At the r²SCAN level, CoRh2Pt3 in P21/m shows a volume of 14.3 Å³ per atom.
At the r²SCAN level, Ag3PdGaO4 in P2/m shows a volume of 13.5 Å³ per atom.